Calculated properties

- Cr₃PtN [Pm-3m, #221]: r2SCAN cell volume (Z = 1) 55.19 Å³
- V₃Ru₄Zn [R-3m, #166]: PBEsol conventional cell volume (hexagonal axes, 24 atoms) 313.5 Å³
- Sc3Ni3BeSi2 [P-62m]: r2SCAN unit cell volume 128.4 Å³, number of formula units Z 1
- LiNbO3-type ZnGeO₃: r2SCAN unit cell volume (hexagonal axes) 284.4 Å³, number of atoms in the cell 30
- Cd2Hg3Te5 [I-4m2]: r2SCAN volume of the unit cell 709.3 Å³, number of formula units Z 2
- TiTaCu₂ [Pmmm, #47]: PBE unit cell volume (4 atoms) 58.93 Å³, volume per atom 14.73 Å³
- rock-salt NbC [Fm-3m]: PBE conventional cell volume 90.09 Å³, number of atoms in the cell 8, volume per atom 11.26 Å³
- Pd [Fm-3m]: PET-OMAD-S (machine-learned potential) cell volume V 58.14 Å³, number of atoms in the cell 4, volume per atom 14.54 Å³